With DFT-r2SCAN, we obtain for Mg2H(BH4)3 [C2] a total magnetic moment per atom of 0.00 μ_B/atom.
With DFT-PBE, we obtain for Cs2SnBr3I3 [Fmm2] (+2.25% biaxial strain in the (001) plane, other dimensions held) a strain energy E$_{s}$ of 1.823 meV/atom and an average in-plane stress (tensile positive) of 0.297 GPa.
With DD-r²SCANH with spin-orbit coupling, we obtain for CaLa$_{2}$Se$_{4}$ [I-42d] a calculated E$_{g}$ of 2.75 eV.
With DFT-PBEsol, we obtain for BBe$_{3}$F$_{16}$K$_{4}$Li$_{3}$ [P1] a total magnetic moment per atom of 0.00 μ_B/atom.
Calculations on antifluorite Li$_{2}$S [Fm-3m] (at 5 GPa) with GW (G0W0@PBE) yield a calculated E$_{g}$ of 4.90 eV.
With r²SCAN+rVV10, we obtain for a neutral missing S atom (VS) in CoS$_{4}$Ta [P2$_{1}$/m] (S-rich) a formation energy E$_{f}$ of 1.79 eV.
Calculations on AgIn$_{2}$Ti [P3m1] with optB88-vdW yield a mean atomic volume of 21.3 Å^3/atom.
Calculations on CuPt [P-6m2] with DFT-PBEsol yield a bulk resistivity at room temperature of 4.2 micro-ohm cm.
Calculations on NiPdSi [P-62m] with DFT-r2SCAN yield an E$_{f}$ of -0.61 eV atom⁻¹.
With DFT-HSE06, we obtain for Rb2(N3)Cl [I4/mmm] a calculated E$_{g}$ of 5.73 eV.
With DFT-PBEsol, we obtain for HfNiSi [F-43m] (remark: without LO-TO splitting) a top zone-centre optical mode of 311 cm^-1.
Calculations on AcInLa$_{2}$ [P4/mmm] with r²SCAN+rVV10 yield a D$_{calc}$ of 7.62 g cm⁻³, a signed distance to the hull of all other phases (positive above) of 32 meV/atom, a cohesive energy of 4.08 eV atom⁻¹ and a DOS at E$_{F}$ of 1.57 per eV per atom.